| compound | symmetry | theory | result |
|---|---|---|---|
| C₂₆H₃₉Cl₂N₂O₄Sc | C2 | r2SCAN+rVV10 | N 2p orbital occupancy per atom 3.7; nitrogen 2p band centre (filled states only, valence band top at zero) -3.54 eV; H 1s orbital occupancy per atom 0.7; hydrogen 1s band centre (filled states only, valence band top at zero) -5.04 eV; Sc 3d orbital occupancy per atom 1.3; scandium 3d band centre (filled states only, valence band top at zero) -1.68 eV |
| AlInFeF₆ | C2 | r2SCAN+U | Fe 3d orbital occupancy per atom 6.1; iron 3d band centre (filled states only, valence band top at zero) -3.28 eV; In 5s orbital occupancy per atom 1.9; indium 5s band centre (filled states only, valence band top at zero) -1.60 eV; In 5p orbital occupancy per atom 0.3; indium 5p band centre (filled states only, valence band top at zero) -5.37 eV |
| Sr2ScIr4Ge3 | P-4m2 | DFT-r2SCAN | Sc 3d orbital occupancy per atom 1.8; DOS-weighted average of E − EF over occupied Sc 3d states -2.70 eV; Ir 5d orbital occupancy per atom 8.3; DOS-weighted average of E − EF over occupied Ir 5d states -2.81 eV; Ge 4s orbital occupancy per atom 1.5; DOS-weighted average of E − EF over occupied Ge 4s states -9.45 eV |
| C₁₀H₄F₄O₂ | P1̄ | r2SCAN+rVV10 | C 2p orbital occupancy per atom 2.5; carbon 2p band centre (filled states only, valence band top at zero) -4.56 eV; H 1s orbital occupancy per atom 0.5; hydrogen 1s band centre (filled states only, valence band top at zero) -7.48 eV; O 2p orbital occupancy per atom 4.7; oxygen 2p band centre (filled states only, valence band top at zero) -4.07 eV |
| Ag₂Pd₇La₃ | R3̄m | DFT-r2SCAN | La 5d orbital occupancy per atom 2.0; DOS-weighted average of E − EF over occupied La 5d states -2.80 eV; La 4f orbital occupancy per atom 0.2; DOS-weighted average of E − EF over occupied La 4f states -2.44 eV; Pd 4d orbital occupancy per atom 9.3; DOS-weighted average of E − EF over occupied Pd 4d states -2.99 eV |
| GaCu₅La₂ | Cmcm | DFT-r2SCAN | Ga 4s orbital occupancy per atom 1.3; DOS-weighted average of E − EF over occupied Ga 4s states -6.23 eV; Ga 4p orbital occupancy per atom 2.4; DOS-weighted average of E − EF over occupied Ga 4p states -1.76 eV |
| Ti₃HfC₂S₂ | P3m1 | DFT-r2SCAN | Hf 5d orbital occupancy per atom 3.0; Ti 3d orbital occupancy per atom 2.8; DOS-weighted average of E − EF over occupied Ti 3d states -3.15 eV; C 2p orbital occupancy per atom 3.4; DOS-weighted average of E − EF over occupied C 2p states -3.72 eV; S 3p orbital occupancy per atom 4.6 |
| AlZn₂AuY₄ | R3̄m | DFT-r2SCAN | Y 4d orbital occupancy per atom 2.3; DOS-weighted average of E − EF over occupied Y 4d states -2.06 eV; Au 5d orbital occupancy per atom 9.5; DOS-weighted average of E − EF over occupied Au 5d states -5.12 eV; Zn 3d orbital occupancy per atom 9.9; DOS-weighted average of E − EF over occupied Zn 3d states -7.34 eV |
| BaFeAs₂O₈ | C2/m | r2SCAN+U | Ba 5p orbital occupancy per atom 5.9; barium 5p band centre (filled states only, valence band top at zero) -10.04 eV; Fe 3d orbital occupancy per atom 5.6; iron 3d band centre (filled states only, valence band top at zero) -5.62 eV; As 4s orbital occupancy per atom 0.5; arsenic 4s band centre (filled states only, valence band top at zero) -8.37 eV |
| La₂GeS₅ | Pbam | DFT-r2SCAN | S 3p orbital occupancy per atom 4.6; DOS-weighted average of E − EF over occupied S 3p states -2.76 eV |
| Fe₂K₃O₄ | Fdd2 | r2SCAN+U | K 3p orbital occupancy per atom 5.9; potassium 3p band centre (filled states only, valence band top at zero) -14.12 eV; Fe 3d orbital occupancy per atom 6.0; iron 3d band centre (filled states only, valence band top at zero) -4.70 eV; O 2p orbital occupancy per atom 5.3; oxygen 2p band centre (filled states only, valence band top at zero) -3.28 eV |
| LaCaSr | P4/nmm | DFT-r2SCAN | La 5d orbital occupancy per atom 2.4; DOS-weighted average of E − EF over occupied La 5d states -0.82 eV; La 4f orbital occupancy per atom 0.1; DOS-weighted average of E − EF over occupied La 4f states -0.61 eV |